DFT results

Within r2SCAN shifted to the HSE06 gap+SOC, rhombohedral Br3 Rh1 Te6 in R-3c is found to have a refractive index at long wavelengths of 3.41, an electronic permittivity of 11.6, a refractive index at 589 nm of 4.56, a birefringence at long wavelengths of 0.288, a birefringence at 589 nm of 0.565 and an onset of direct absorption at 1 per μm of 1.70 eV.